First-principles data

* Cs2CdZn2O4 in C2/m: HSE06 calculated smallest direct band-gap energy E_g,dir 2.87 eV, calculated E_g^SOC 2.80 eV
* TaCl3 in C2/m: optB86b-vdW calculated smallest direct band-gap energy E_g,dir 0.32 eV
* YMnS3 in Pnma: HSE06 calculated smallest direct band-gap energy E_g,dir 0.44 eV
* GeSi2Se6 in Ibam: HSE06 calculated smallest direct band-gap energy E_g,dir 2.44 eV, calculated E_g^SOC 2.28 eV
* Tl3MgCd2F9 in P-3m1: r2SCAN calculated smallest direct band-gap energy E_g,dir 4.50 eV, calculated E_g^SOC 4.33 eV
* Rb3AuSn4 in Pmmn: r2SCAN+rVV10 calculated smallest direct band-gap energy E_g,dir 0.95 eV
* BaPd(NO2)4·H2O in P21/c: HSE06 calculated smallest direct band-gap energy E_g,dir 3.87 eV, calculated E_g^SOC 3.84 eV
* Pa2GeO6 in P-1: r2SCAN+rVV10 calculated smallest direct band-gap energy E_g,dir 1.43 eV